Simulation summary

Cs₂Al₂Sb₂O₇ [P3̄m1, no. 164] by r2SCAN meta-GGA → unit-cell volume (Z = 1) 254.4 Å³, volume per atom 19.57 Å³
YCu₂GeSi [I4mm, no. 107] by AM05 → unit-cell volume 157.5 Å³, number of atoms in the cell 10